Within r²SCAN+U+rVV10, CeNiCl6 (P-31m) is found to have an ab-plane hole mass of 3.3 mₑ and a hole effective mass along the c axis of 5.9 mₑ.
C12H8AgN3O5 (P-1) was studied in r²SCAN+rVV10 shifted to the HSE06 gap, where its computed excess of the optical onset over the energy gap equals 0.01 eV, its threshold energy for direct absorption of 10 per micrometer equals 1.60 eV and its ideal solar cell efficiency for a 0.5 μm thick absorber with direct absorption only equals 30.6 %.
AgZn2InSe4 (I-42m) (under biaxial strain of -4.5% in the (001) plane, other dimensions fixed) was studied in PBEsol, where its E(ε) − E(0) equals 43.83 meV/atom and its average of the two in-plane principal stresses (tension taken as positive) equals -6.991 GPa.
Ti6PtBi2 (P-62m) was studied in r2SCAN, where its Fermi-level density of states equals 0.63 per eV per atom.